{"formula": "Ga1 Rh4 Si3 Y2", "sg": "P-4m2", "case": "neutral missing Si atom, 1d position, fractional coordinates 0, 0, 0.5, Si-rich chemical potential", "xc": "r2SCAN", "formation enthalpy [eV]": 1.77}
{"formula": "Cd1 S1 Te3 Zn3", "sg": "Pm", "case": "neutral S-on-Te antisite (site 1 of 3), pure-element reservoirs, 32-atom supercell", "xc": "r2SCAN+D3(BJ)", "formation enthalpy [eV]": -0.62}
{"formula": "O4 Pu1 Sr1", "sg": "R-3m", "case": "neutral missing O atom (10-fold site), pure-element reservoirs, 24-atom supercell", "xc": "N12", "remark": "doubtful: it includes the strain energy of another functional's geometry", "formation enthalpy [eV]": -0.37}
{"formula": "θ-Al2Cu", "sg": "I4/mcm", "case": "neutral Cu vacancy, 24-atom cell, Al-rich", "xc": "AM05", "remark": "doubtful: it includes the strain energy of another functional's geometry", "formation enthalpy [eV]": 0.75}
{"formula": "Cd1 S4 Se2 Zn5", "sg": "Pm", "case": "neutral missing Zn atom (site 3 of 5), pure-element reservoirs, 24-atom supercell", "xc": "r2SCAN", "formation enthalpy [eV]": 4.24}
{"formula": "As3 B1 Ga2", "sg": "I-4m2", "case": "neutral missing Ga atom, pure-element reservoirs, 54-atom supercell", "xc": "HSE06", "remark": "doubtful: it includes the strain energy of another functional's geometry", "formation enthalpy [eV]": 2.95}
{"formula": "Si1 Ti1 Y1", "sg": "P4/nmm", "case": "neutral missing Y atom, Y-rich limit", "xc": "r2SCAN", "formation enthalpy [eV]": 3.67}
{"formula": "Ag1 Te2 Y1", "sg": "P-42_1m", "case": "neutral missing Ag atom, Ag-rich limit", "xc": "r2SCAN", "formation enthalpy [eV]": 0.53}